Calculated properties

AlB2N3 (I-4m2)
functional: DFT-HSE06
theoretical smallest direct gap: 5.013 eV

BiZr2Hf (I-4)
functional: DFT-r2SCAN
states at Fermi level with spin-orbit coupling: 0.55 per eV per atom

ScFeGe (P-62m)
functional: DFT-r2SCAN
shear modulus: 73.5 GPa
Young's modulus: 181 GPa
Poisson ratio: 0.23
density: 5.87 g/cm³
hydrostatic bulk modulus: 111 GPa
universal anisotropy index: 0.01

Hg2TeO3 (Pma2)
functional: r2SCAN+rVV10
electrons per atom (filled shells, O 2p): 5.0
band centre from the valence band top (filled shells, O 2p): -2.86 eV

Bi2ZnZrO6 (R3), Zr on Zn's site
functional: r2SCAN with HSE06 band edges
remark: further charges may be stable
emission width at 300 K (hole capture at charge 0): 0.51 eV

Al5CuLa (P4/mmm)
functional: DFT-r2SCAN
states at the Fermi level: 0.32 per eV per atom

MnBaGe (P4/nmm), -3% biaxial (100) strain at constant perpendicular cell length
functional: DFT-PBEsol
remark: doubtful: this method may have relaxed the cell to another structure than the given one
lowest optical phonon at the zone centre (negative if imaginary): 62.10 cm⁻¹

BaSiSe3 (C2/m)
functional: r2SCAN+rVV10
shear modulus: 14.3 GPa
Young's modulus: 37.4 GPa
Poisson ratio: 0.31
density: 4.72 g/cm³
hydrostatic bulk modulus: 30.7 GPa
universal anisotropy index: 0.93

NaBa4CuO10C2 (I-42m)
functional: DFT-HSE06
electronic permittivity: 3.33
refractive index: 1.83
birefringence: 0.060
reflectance below the gap: 0.085
electronic polarisability: 27.3 Å³ per formula unit

Y3FeZn (C2/m)
functional: DFT-r2SCAN
electrons per atom (filled shells, Y 4d): 2.2
band centre from the Fermi level (filled shells, Y 4d): -1.42 eV
electrons per atom (filled shells, Fe 3d): 6.8
band centre from the Fermi level (filled shells, Fe 3d): -2.47 eV
electrons per atom (filled shells, Zn 3d): 9.9
band centre from the Fermi level (filled shells, Zn 3d): -7.23 eV

MnCa3N3 (0 1 0) surface (Cmcm), outermost layer Ca, subsurface 2 Ca
functional: DFT-r2SCAN
remark: The ionisation energy lies outside the usual range, so it may be wrong
outer atoms move out from slab middle (Ca): 0.12 Å

LaGaGeH (P3m1)
functional: DFT-r2SCAN
formation energy: -0.62 eV per atom